Calculated properties

V3Cr2Ru (space group P4/mmm) by DFT (r2SCAN) -> cell volume (6 atoms) 77.04 Å³, volume per atom 12.84 Å³
alpha-MnS (space group Fm3̄m, No. 225) by PET-OMat-S (machine-learned potential) (remark: not the ground state) -> cell volume V (8 atoms) 123.0 Å³
HfNi4Au (space group F-43m) by AM05 -> volume of the unit cell 301.8 Å³, number of formula units Z 4
orthorhombic NdNiO₃ by r²SCAN+U -> unit cell volume (Z = 4) 223.0 Å³
orthorhombic Sb₂WO₆ (space group Aea2, No. 41) by DFT (PBEsol) -> volume of the unit cell (36 atoms) 486.3 Å³
rhombohedral Y₈SiTe₄S₃ (space group R3̄m, No. 166) by r²SCAN+rVV10 -> cell volume V (hexagonal axes) 1216 Å³, number of atoms in the cell 48, volume per atom 25.34 Å³
cubic NbMo₃ (space group Fm3̄m, No. 225) by hybrid DFT (HSE06) -> cell volume (Z = 4) 253.8 Å³, volume per atom 15.87 Å³
tetragonal Rb₂HgO₂ (space group I4/mmm, No. 139) by DFT (PBEsol) -> unit-cell volume 240.9 Å³, number of atoms in the cell 10
cubic BePb₃S₄ (space group P4̄3m, No. 215) by SCAN -> unit cell volume (8 atoms) 228.1 Å³
Xe (space group P63/mmc) by SCAN+rVV10 -> cell volume V (2 atoms) 115.4 Å³, volume per atom 57.70 Å³
Ga2Al2BAs5 (space group R3m) by DFT (PBEsol) -> cell volume (hexagonal axes) 630.0 Å³, number of atoms in the cell 30
tetragonal Cs₃Na₃Sb₂ (space group P4̄m2, No. 115) by r²SCAN+rVV10 -> volume of the conventional unit cell 288.4 Å³, number of formula units Z 1, volume per atom 36.05 Å³
tetragonal Ge₄Sn₄SeSTe₆ (space group I4mm, No. 107) by SOGGA -> cell volume 850.6 Å³, number of formula units Z 2
orthorhombic ordered Sn₀.₂₅Ge₀.₆₂₅Si₀.₁₂₅ (space group Pmm2, No. 25) by DFT (r2SCAN) -> unit cell volume 202.9 Å³, number of atoms in the cell 8, volume per atom 25.36 Å³
tetragonal Mn₄Fe₄Co (space group I4/mmm, No. 139) by MEAM (force field) -> unit cell volume 212.3 Å³, number of formula units Z 2
tetragonal SrAg₄Cd₂ (space group P4₂/mnm, No. 136) by DFT (r2SCAN) -> unit cell volume (Z = 2) 308.4 Å³
Cu2ZnI4 (space group I-42m) by vdW-DF-cx -> volume of the unit cell (14 atoms) 437.7 Å³
VTeI (space group P21/m) by HSE06+D3 -> unit cell volume 174.8 Å³, number of formula units Z 2
α-SnO by rev-vdW-DF2 -> volume of the unit cell (4 atoms) 71.65 Å³
trigonal K₂Ca₇ (space group P3̄m1, No. 164) by r²SCAN+rVV10 -> unit cell volume (Z = 2) 847.3 Å³
AgBiMn2O6 (space group Imma) by DFT (PBE) -> cell volume V 482.8 Å³, number of formula units Z 4
monoclinic Mg₃Au₄In₇ (space group C2/m, No. 12) by DFT (r2SCAN) -> unit-cell volume (28 atoms) 622.4 Å³
monoclinic Ni₃PdPt₄Sn₄ (space group Cm, No. 8) by PET-OMat-S (machine-learned potential) -> unit cell volume 402.5 Å³, number of atoms in the cell 24
cubic PbZrO₃ (space group Pm3̄m, No. 221) by DFT (r2SCAN) -> unit cell volume (Z = 1) 72.07 Å³
tetragonal Mn₂FeNi (space group P4mm, No. 99) by MEAM (force field) -> conventional cell volume 47.84 Å³, number of formula units Z 1
Ca4Mn3TiO10 (space group P1) by r²SCAN+U -> volume of the unit cell 465.8 Å³, number of formula units Z 2
rhombohedral LuV₃₀C₃₀H (space group R3̄, No. 148) by DFT (r2SCAN) -> unit-cell volume (hexagonal axes) 1683 Å³, number of formula units Z 3
rhombohedral Li₂TaPO₆ (space group R3̄, No. 148) by PET-OMat-S (machine-learned potential) -> unit cell volume (hexagonal axes) 273.5 Å³, number of formula units Z 3
monoclinic Cu₂In₂STe₃ (space group C2, No. 5) by PET-MAD-S 1.6 (machine-learned potential) -> unit cell volume 443.7 Å³, number of atoms in the cell 16
orthorhombic TaSi (space group Cmcm, No. 63) by DFT (LDA) -> cell volume (8 atoms) 117.6 Å³, volume per atom 14.70 Å³
hexagonal close-packed Li by DFT (PBEsol) -> volume of the unit cell (2 atoms) 40.14 Å³
monoclinic ordered HgS₀.₇₅Te₀.₂₅ (space group Pm, No. 6) by Stillinger-Weber (force field) -> cell volume 215.8 Å³, number of atoms in the cell 8